Task: estimate the PBEsol+DMFT result for TaNiPt (C2/m) ((001) biaxial strain, ε = +1%).
Answer: electronic heat capacity coefficient γ 3.810 mJ/(mol K²)

Task: estimate the r2SCAN+rVV10 result for CdSnSbAs (Cc).
Answer: energy above hull 10 meV/atom, cohesive energy 2.77 eV/atom, states at Fermi level 0.003 per eV per atom, unenhanced Sommerfeld coefficient 0.024 mJ/(mol K²), density 5.72 g/cm³ and formation energy with spin-orbit coupling -0.107 eV/atom